{"compound": "GaIn3Sb4 under −0.3% strain", "method": "golden rule with model ε(q) on k·p from HSE with spin-orbit coupling, exact exchange interpolated by composition", "log₁₀ C_hhe (direct) [cm⁶/s]": -26.36}